[r2SCAN] Rb2SnO2 (space group P2_12_12_1, #19): 50 K vibrational entropy = 34.0 J/(mol K), 100 K vibrational entropy = 78.5 J/(mol K), 200 K vibrational entropy = 141.5 J/(mol K), 298 K vibrational entropy = 184.0 J/(mol K), 600 K vibrational entropy = 266.0 J/(mol K), 1000 K vibrational entropy = 328.5 J/(mol K)
[r2SCAN] GeRuTe (space group P21/c): 50 K vibrational entropy = 6.6 J/(mol K), 100 K vibrational entropy = 27.9 J/(mol K), 200 K vibrational entropy = 67.2 J/(mol K), 298 K vibrational entropy = 94.2 J/(mol K), 600 K vibrational entropy = 144.9 J/(mol K), 1000 K vibrational entropy = 182.7 J/(mol K)